First-principles data

KUSe4 (space group C2/m); r2SCAN+rVV10; largest site-resolved magnetic moment 1.98 μB; volume magnetization μ<sub>0M</sub> 0.00 T; energy by which FM order is favored over the best competing order -2 meV per magnetic atom
barium nickel aluminum nitride (Ba<sub>2</sub>NiAlN<sub>3</sub>) (space group Pca2<sub>1</sub>, no. 29); r2SCAN+rVV10; largest site-resolved magnetic moment 1.03 μB; volume magnetization μ<sub>0M</sub> 0.00 T; energy by which FM order is favored over the best competing order -39 meV per magnetic atom
potassium manganese bromide (KMnBr<sub>3</sub>) (space group Pnma, no. 62); r2SCAN+U+rVV10; largest site-resolved magnetic moment 4.51 μB; volume magnetization μ<sub>0M</sub> 0.00 T; energy by which FM order is favored over the best competing order -1 meV per magnetic atom
yttrium vanadium oxide (Y<sub>3</sub>VO<sub>6</sub>) (space group Cmc2<sub>1</sub>, no. 36); r2SCAN+U (remark: the magnetic order is undecided); largest site-resolved magnetic moment 1.45 μB; volume magnetization μ<sub>0M</sub> 0.17 T; energy by which FM order is favored over the best competing order 0.0 meV per magnetic atom